the bands' velocities (r2SCAN, with PBEsol's spin-orbit correction) predicts that AuPd2Y (No. 123) (spin-orbit: if heavy) has a plasma energy in r2SCAN of 3.13 eV.